Calculated properties

| Formula | Theory | Result |
|---|---|---|
| trigonal AlPO4(10-10)/cubic HfO2(110) interface | r²SCAN+rVV10 | shortest distance across 1.70 Å |
| cubic YP(100)/cubic MnSe(100) interface | r²SCAN+rVV10 | shortest distance across 2.63 Å; interface dipole -0.69 eV |
| fcc Pt(100)/monoclinic B4C(010) interface | r²SCAN+rVV10 | shortest distance across 1.99 Å |
| cubic YPt3(111)/hexagonal BN(0001) interface | r²SCAN+rVV10 | shortest distance across 2.99 Å; interface dipole 0.98 eV |
| rutile IrO2(100)/orthorhombic Si2N2O(010) interface | r²SCAN+rVV10 | shortest distance across 1.66 Å; interface dipole -0.10 eV |
| tetragonal Nb5Si3(110)/β-FeSi2(201) interface | r²SCAN+rVV10 | shortest distance across 2.22 Å; interface dipole -0.58 eV |
| cubic ZnGa2O4(100)/cubic MgS(100) interface | r²SCAN+rVV10 | shortest distance across 1.93 Å |
| MAX-phase Ti2AlN(0001)/hexagonal Ba4Ta2O9(0001) interface | r²SCAN+rVV10 | shortest distance across 3.42 Å; interface dipole 1.45 eV |
| Pm-3m ScPd3(110) on I4/mmm Bi2O2Se(103) | r²SCAN+rVV10 | shortest distance across 2.05 Å |
| fcc Cu(111)/orthorhombic PtF4(110) interface | r²SCAN+rVV10 | shortest distance across 1.98 Å; interface dipole -2.68 eV |
| orthorhombic Ti9Se2(010)/cubic SrN2O6(100) interface | r²SCAN+rVV10 | shortest distance across 1.74 Å; interface dipole -0.62 eV |
| hexagonal Ta4AlC3(0001)/tetragonal BaS3(100) interface | r²SCAN+rVV10 | shortest distance across 2.42 Å; interface dipole -0.61 eV |
| fcc Cu(111)/orthorhombic LaAsTe(101) interface | r²SCAN+rVV10 | shortest distance across 2.57 Å; interface dipole 1.13 eV |
| fcc Au(111)/CdSb-type ZnAs(100) interface | r²SCAN+rVV10 | shortest distance across 2.44 Å; interface dipole 0.201 eV |
| hexagonal WN(0001)/hexagonal MgTe(11-20) interface | r²SCAN+rVV10 | shortest distance across 2.73 Å; interface dipole 1.48 eV |
| body-centered tetragonal In(110)/tetragonal ZnGeP2(100) interface | r²SCAN+rVV10 | shortest distance across 2.50 Å; interface dipole -0.226 eV |
| β-Mo2N(101)/cubic SnTe(110) interface | r²SCAN+rVV10 | shortest distance across 2.62 Å; interface dipole -1.09 eV |
| bcc Nb(110)/4H SiC(10-10) interface | r²SCAN+rVV10 | shortest distance across 2.10 Å; interface dipole -0.200 eV |
| rhombohedral GeTe(11-20)/cubic Y3Al5O12(110) interface | r²SCAN+rVV10 | shortest distance across 1.81 Å |
| D0a TaNi3(010)/zinc-blende ZnTe(110) interface | r²SCAN+rVV10 | shortest distance across 2.38 Å; interface dipole 0.64 eV |
| trigonal Ni2In3(10-10)/hexagonal AlN(10-10) interface | r²SCAN+rVV10 | shortest distance across 1.97 Å; interface dipole 0.0200 eV |
| P63/mmc C(0001) on Pm-3m LaAlO3(110) | r²SCAN+rVV10 | shortest distance across 2.89 Å; interface dipole -0.24 eV |
| P63/mmc C(0001) on F-43m CdTe(110) | r²SCAN+rVV10 | shortest distance across 3.63 Å; interface dipole -0.202 eV |
| cubic NdSe(100)/cubic ZnS(110) interface | r²SCAN+rVV10 | shortest distance across 2.81 Å; interface dipole -1.56 eV |
| orthorhombic NbB(111)/hexagonal Si3N4(10-10) interface | r²SCAN+rVV10 | shortest distance across 1.52 Å; interface dipole -0.27 eV |
| I4/mmm In(101) on Fd-3m ZnAl2O4(100), fit 4 | r²SCAN+rVV10 | shortest distance across 2.14 Å; interface dipole -1.60 eV |
| fcc Pt(100)/tetragonal KN3(112) interface | r²SCAN+rVV10 | shortest distance across 2.10 Å; interface dipole 2.85 eV |
| cubic Cu3TaSe4(100)/cubic Cs2TeBr6(100) interface | r²SCAN+rVV10 | shortest distance across 2.32 Å |
| antifluorite Rh2P(110)/orthorhombic Bi2S3(100) interface | r²SCAN+rVV10 | shortest distance across 2.38 Å; interface dipole 0.29 eV |
| cubic C(110)/cubic ZnS(110) interface | r²SCAN+rVV10 | shortest distance across 1.87 Å |
| B2 PrMg(110)/monoclinic SrAl4O7(110) interface | r²SCAN+rVV10 | shortest distance across 2.29 Å; interface dipole 1.06 eV |
| WC-type MoP(10-11)/hexagonal Al5C3N(0001) interface | r²SCAN+rVV10 | shortest distance across 2.35 Å; interface dipole 1.03 eV |